First-principles data

| Formula | Symmetry | Case | Method | S at carrier concentration 1e+18 cm⁻³ and T = 300 K [uV/K] | S at carrier concentration 1e+19 cm⁻³ and T = 300 K [uV/K] | S at carrier concentration 1e+20 cm⁻³ and T = 300 K [uV/K] | S at carrier concentration 1e+21 cm⁻³ and T = 300 K [uV/K] |
|---|---|---|---|---|---|---|---|
| AgAlGeSe4 | I-4, #82 | CB electrons | HSE06 with spin–orbit coupling | -442 | -249 | -92 | -44 |